BAs with 10^19.2 beryllium dopant atoms per cubic centimetre, synthesized at 900 °C with the anion share set to 0.8
functional: VASP (PBEsol with hybrid band edges)
decimal logarithm of the hole number density per cubic centimetre: 19.20
acceptor level E_A: 0.0474 eV
log10 of the solubility limit in cm⁻³: 19.22
dopant chemical potential relative to saturation: -0.0101 eV

10^19.4 cm⁻³ Ga-doped Ge–30 at.% Si grown at a temperature of 400 °C
functional: VASP (PBEsol with hybrid band edges)
decimal logarithm of the hole number density per cubic centimetre: 19.40
acceptor level E_A: 0.0186 eV